Simulation summary

Calculations on V_H in ZnC6H2O4N2·2H2O in #2 (Wyckoff position 2i (0.2, 0.75, 0.64)) with HSE (remark: further charges may be stable) yield a transition level above valence band (+1/0) of 0.59 eV, a transition level below conduction band (+1/0) of 3.01 eV, a transition level above valence band (0/-1) of 3.58 eV and a transition level below conduction band (0/-1) of 0.02 eV.

With Boltzmann equation in r2SCAN+rVV10, we obtain for HgBe4Te5 in #119 (temperature: 300) a mean lattice thermal conductivity at 300 K by the Boltzmann equation in r2SCAN of 4.32 W/(m K), a lattice thermal conductivity in r2SCAN with dispersion forces at 300 K in the worst direction of 1.55 W/(m K), a ratio of the lattice thermal conductivity in r2SCAN with dispersion forces at 300 K in the best direction to that in the worst of 3.7, a mean width of the phonons, as a share of their frequency, in r2SCAN with dispersion forces at 300 K of 1.6 % and a share of the lattice thermal conductivity that is tunnelling between modes at 300 K by the Boltzmann equation in r2SCAN of 2.70 %.

With r²SCAN, we obtain for AgSnSbS4 in Imma a hydrostatic bulk modulus of 61.3 GPa.

With r2SCAN+rVV10 with HSE06 band edges, we obtain for V_S in Cd2ZnSe2S in #36 (under the most favorable growth conditions for the defect) (remark: further charges may be stable) a formation energy with Fermi level in mid gap of 1.28 eV.

With r2SCAN+U, we obtain for MgFeP2O7 in #2 a shear modulus of 43.2 GPa, a Young's modulus of 106 GPa, a Poisson ratio of 0.22, a density of 3.32 g/cm³, a hydrostatic bulk modulus of 48.0 GPa and a universal anisotropy index of 2.9.

Calculations on Se on Al's site in AgAl3As2Se2 in P-4m2 (site 1d at 0 0 0.5) with r2SCAN with HSE06 band edges yield an emission width at 300 K (hole capture at charge -1) of 0.27 eV.

Calculations on Sc4Bi2O in #139 with MACE-MPA-0 (machine-learned potential) yield a shear modulus (Hill average) of 22.83 GPa, a Young's modulus (Hill average) of 61.79 GPa, an elastic constant C11 of 101.8 GPa, an elastic constant C12 of 42.77 GPa, an elastic constant C13 of 53.23 GPa and an elastic constant C33 of 140.1 GPa.

With r2SCAN + spin-orbit coupling, we obtain for electrons in lithium monophosphide in #14 (remark: The undoped crystal's own electrons and holes change the coefficient by 10 μV/K or more up to 10¹⁸ per cm³ at 900 K, and the second set's often at heavier doping and lower temperature too. Those values hang on the gap, and on giving electrons and holes the same relaxation time. r2SCAN usually makes a gap too narrow. HSE06 gives these bands a gap of 1.49 eV) a highest power factor over relaxation time (with a coefficient of at least 100 microvolt per K, 300 K) of 3.7 ×10¹⁰ W/(m K² s) and a highest power factor over relaxation time (with a coefficient of at least 100 microvolt per K, 600 K) of 21 ×10¹⁰ W/(m K² s).

Calculations on O_C in HfZr2CN2 in #139 (1/5 substitution) with HSE yield a substitution energy of -2.60 eV.

With r2SCAN+rVV10, we obtain for C14H14N2O2S2 in #2 a hole mass (at 4° from [1−10]) of 2.6 m_e and a hole mass (at 15° from [110]) of 44 m_e.

With r²SCAN, we obtain for NaRhGeO4 in #74 an electron density of states mass of 0.84 m_e, an effective density of conduction states at 300 K of 1.9e+19 per cm³, a distance to the next conduction band of 0.51 eV, a hole mass of 3.7 m_e, a hole density of states mass of 13 m_e and an effective density of valence states at 300 K of 1.2e+21 per cm³.

Calculations on RbSrCl3 in #62 with r2SCAN+rVV10 yield a bulk modulus of 23 GPa.

With HSE, we obtain for CaLaMnNbO6 in #7 a calculated least direct gap of 3.43 eV.

Calculations on Rb2Al2O(OH)6 in Aea2 with r²SCAN yield a magnetic moment of 0.00 μB per atom.

With r²SCAN, we obtain for Ti3FeCo2 in #164 a calculated band gap of 0.00 eV.

Calculations on melt-quenched amorphous Si0.58Al0.33B0.09Ox with r2SCAN+rVV10 (remark: a learned potential made the glass; this method failed its lab check; its conductivities tend to be low) yield a Allen-Feldman thermal conductivity (100 K) of 0.433 W/(m K), a Allen-Feldman thermal conductivity (150 K) of 0.620 W/(m K), a Allen-Feldman thermal conductivity (200 K) of 0.754 W/(m K), a Allen-Feldman thermal conductivity (250 K) of 0.853 W/(m K), a Allen-Feldman thermal conductivity (400 K) of 1.03 W/(m K) and a Allen-Feldman thermal conductivity (500 K) of 1.09 W/(m K).